[r2SCAN+rVV10] BaSrPd (P213): ρ = 4.83 g/cc, signed distance to the hull of all other phases (positive above) = 41 meV atom⁻¹, E_coh = 3.26 eV per atom, electronic density of states at the Fermi level N(EF) = 0.32 per eV per atom
[r²SCAN] LiCaN (Cmcm): ρ = 2.23 g/cc, signed distance to the hull of all other phases (positive above) = 41 meV atom⁻¹, E_coh = 3.55 eV per atom
[r²SCAN] Tb6OsIr (Pmc2_1, #26): ρ = 10.35 g/cc, signed distance to the hull of all other phases (positive above) = -1 meV atom⁻¹, electronic density of states at the Fermi level N(EF) = 0.89 per eV per atom
[r²SCAN] LaCoN3 (C2/m, #12): ρ = 5.07 g/cc, signed distance to the hull of all other phases (positive above) = 36 meV atom⁻¹, E_coh = 5.21 eV per atom
[GGA-PBEsol] KSnF3 (R3c, #161): ρ = 3.71 g/cc
[GGA-PBEsol] YOsH3 (Cmcm): ρ = 9.50 g/cc, electronic density of states at the Fermi level N(EF) = 0.20 per eV per atom
[r2SCAN+rVV10] Na4BaTe2 (P21/m): ρ = 3.11 g/cc, signed distance to the hull of all other phases (positive above) = 36 meV atom⁻¹, E_coh = 2.72 eV per atom, electronic density of states at the Fermi level N(EF) = 0.15 per eV per atom
[r2SCAN+U] Cr2TiO5 (P-1, #2): ρ = 4.71 g/cc, signed distance to the hull of all other phases (positive above) = 9 meV atom⁻¹
[r²SCAN] Na2PtAs (Cmcm, #63): ρ = 6.23 g/cc, signed distance to the hull of all other phases (positive above) = 28 meV atom⁻¹, E_coh = 3.25 eV per atom, electronic density of states at the Fermi level N(EF) = 0.54 per eV per atom
[r2SCAN+rVV10] KAu2AsP2 (C2/c): ρ = 7.07 g/cc, E_coh = 3.41 eV per atom
[GGA-PBE] Ti3Ta2Al15 (Fmmm, #69): ρ = 4.74 g/cc, signed distance to the hull of all other phases (positive above) = -4 meV atom⁻¹, E_coh = 4.55 eV per atom, electronic density of states at the Fermi level N(EF) = 0.33 per eV per atom
[GGA-PBE] BaIrAl4Si2 (P4/mmm, #123): ρ = 5.30 g/cc, E_coh = 4.55 eV per atom, electronic density of states at the Fermi level N(EF) = 0.28 per eV per atom
[r²SCAN] NaAg3SeS (P-6m2, #187): ρ = 5.67 g/cc, E_coh = 2.97 eV per atom
[r²SCAN] VPO4·H2O (C2/c, #15): ρ = 3.12 g/cc, signed distance to the hull of all other phases (positive above) = -29 meV atom⁻¹, E_coh = 5.07 eV per atom
[r²SCAN] LiY2B6 (P2/m, #10): ρ = 4.22 g/cc, signed distance to the hull of all other phases (positive above) = 87 meV atom⁻¹, E_coh = 5.72 eV per atom, electronic density of states at the Fermi level N(EF) = 0.27 per eV per atom
[r²SCAN] MgBeO2 (Pna21): ρ = 3.00 g/cc, signed distance to the hull of all other phases (positive above) = 103 meV atom⁻¹, E_coh = 5.67 eV per atom
[r²SCAN] CaO2 (Cmce): ρ = 3.18 g/cc, E_coh = 4.72 eV per atom; vs experiment: CaO2 (I4/mmm): density = 3.23 g/cm³
[r²SCAN] SrPt2P2 (I4/mmm, #139): ρ = 10.00 g/cc, signed distance to the hull of all other phases (positive above) = 248 meV atom⁻¹, E_coh = 4.79 eV per atom, electronic density of states at the Fermi level N(EF) = 0.36 per eV per atom
[r²SCAN] NiPdO2 (P6_3/mmc, #194): ρ = 7.68 g/cc, signed distance to the hull of all other phases (positive above) = -20 meV atom⁻¹, E_coh = 4.51 eV per atom, electronic density of states at the Fermi level N(EF) = 0.35 per eV per atom
[rev-vdW-DF2] Ga2AsSeBr (Pmn21): ρ = 4.71 g/cc, signed distance to the hull of all other phases (positive above) = -1 meV atom⁻¹
[r2SCAN+rVV10] AgInSe2 (Ibam): ρ = 6.45 g/cc, E_coh = 3.21 eV per atom; vs experiment: AgInSe2 (I-42d): cohesive energy = 3.122 eV per atom (mass spectrometry); AgInSe2 (chalcopyrite, I-42d): density = 5.81 g/cm³ (X-ray)
[BEEF-vdW] YAuGe (P-6m2, #187): ρ = 9.24 g/cc, electronic density of states at the Fermi level N(EF) = 0.14 per eV per atom
[GGA-PBE] PbSe (R3m, #160): ρ = 6.47 g/cc, signed distance to the hull of all other phases (positive above) = 98 meV atom⁻¹, E_coh = 3.25 eV per atom; vs experiment: PbSe (Fm-3m): density = 8.15 g/cm³ (300 K), cohesive energy = 523 kJ/mol (heats of formation)
[r2SCAN+U] MgNiGeO4 (Imma, #74): ρ = 5.05 g/cc, signed distance to the hull of all other phases (positive above) = 68 meV atom⁻¹